Task: estimate the r2SCAN+rVV10 result for BaNH in P4/nmm, tetragonal.
Answer: highest Γ-point phonon frequency without LO–TO splitting 3320 cm^-1